Calculated properties

* ReCr3O8(01-11) surface (No. 164): DFT (r2SCAN) work function 5.8 eV
* In5MgY6(001) surface (No. 65), terminated by 3 Y over 3 In: DFT (r2SCAN) work function 3.3 eV
* KCu2Se2 (I4/mmm), (102) surface: r²SCAN+rVV10 work function 4.2 eV
* Ru2TmLa2(001) surface (No. 139): DFT (r2SCAN) work function 2.8 eV